DFT results

- ScTi4N6 (Cmcm, no. 63), platinum dissolved at low concentration: r²SCAN dilute heat of solution of Pt 2.39 eV, enthalpy of solution of Pt at saturation 2.44 eV, lattice volume change per dissolved platinum atom 2.6 Å^3